Computed values

CaCuSn (space group Pnma)
functional: r²SCAN
ε″ (interband, 0.5 eV): 28
ε″ (interband, 0.75 eV): 22
ε″ (interband, 1 eV): 19
ε″ (interband, 1.25 eV): 12
ε″ (interband, 1.5 eV): 11
ε″ (interband, 2 eV): 17

LaNi4Ge2 (space group R-3m)
functional: r²SCAN
ε″ (interband, 0.5 eV): 71
ε″ (interband, 0.75 eV): 39
ε″ (interband, 1 eV): 26
ε″ (interband, 1.25 eV): 26
ε″ (interband, 1.5 eV): 20
ε″ (interband, 2 eV): 14

GeNb3S6 (space group P6_3/mcm)
functional: r²SCAN
ε″ (interband, 0.5 eV): 6.4
ε″ (interband, 0.75 eV): 2.4
ε″ (interband, 1 eV): 1.8
ε″ (interband, 1.25 eV): 0.97
ε″ (interband, 1.5 eV): 0.60
ε″ (interband, 2 eV): 8.1

PdAgAu (space group I4mm)
functional: r²SCAN
ε″ (interband, 3 eV): 9.5
ε″ (interband, 5 eV): 4.6

Sr3Cu2Sn4 (space group C2/m)
functional: r²SCAN
ε″ (interband, 0.5 eV): 29
ε″ (interband, 0.75 eV): 19
ε″ (interband, 1 eV): 12
ε″ (interband, 1.25 eV): 9.3
ε″ (interband, 1.5 eV): 13
ε″ (interband, 2 eV): 15

TiPtAl (space group P-62c)
functional: r²SCAN
ε″ (interband, 0.5 eV): 27
ε″ (interband, 0.75 eV): 40
ε″ (interband, 1 eV): 40
ε″ (interband, 1.25 eV): 38
ε″ (interband, 1.5 eV): 37
ε″ (interband, 2 eV): 27

Sr2Pt4GeAs3 (space group P-4m2)
functional: r²SCAN
ε″ (interband, 0.5 eV): 62
ε″ (interband, 0.75 eV): 29
ε″ (interband, 1 eV): 28
ε″ (interband, 1.25 eV): 20
ε″ (interband, 1.5 eV): 17
ε″ (interband, 2 eV): 12

YZrSi (space group P4/nmm)
functional: r²SCAN
ε″ (interband, 0.5 eV): 35
ε″ (interband, 0.75 eV): 32
ε″ (interband, 1 eV): 22
ε″ (interband, 1.25 eV): 18
ε″ (interband, 1.5 eV): 14
ε″ (interband, 2 eV): 17

TlAgO2 (space group R-3m)
functional: r²SCAN
ε″ (interband, 3 eV): 2.2
ε″ (interband, 5 eV): 7.8

Y6InSe5 (space group C2/m)
functional: r²SCAN+rVV10
ε″ (interband, 3 eV): 5.7
ε″ (interband, 5 eV): 5.7

ThSc3Ru4 (space group R-3m)
functional: r²SCAN
ε″ (interband, 0.5 eV): 32
ε″ (interband, 0.75 eV): 43
ε″ (interband, 1 eV): 54
ε″ (interband, 1.25 eV): 51
ε″ (interband, 1.5 eV): 28
ε″ (interband, 2 eV): 18

Zr3CoAl3Ge2 (space group P-62m)
functional: r²SCAN
ε″ (interband, 0.5 eV): 43
ε″ (interband, 0.75 eV): 26
ε″ (interband, 1 eV): 19
ε″ (interband, 1.25 eV): 22
ε″ (interband, 1.5 eV): 26
ε″ (interband, 2 eV): 23

TaRuRhIr (space group Pmmm)
functional: r²SCAN
ε″ (interband, 0.5 eV): 48
ε″ (interband, 0.75 eV): 34
ε″ (interband, 1 eV): 29
ε″ (interband, 1.25 eV): 34
ε″ (interband, 1.5 eV): 28
ε″ (interband, 2 eV): 28

Zr6CP2 (space group C2/m)
functional: r²SCAN
ε″ (interband, 3 eV): 14
ε″ (interband, 5 eV): 11

ordered Y2PSe0.5S0.5 (space group P2/m)
functional: r²SCAN
ε″ (interband, 3 eV): 5.0
ε″ (interband, 5 eV): 7.5

CuAu5Zn8 (space group I-4)
functional: r²SCAN
ε″ (interband, 3 eV): 7.4
ε″ (interband, 5 eV): 4.0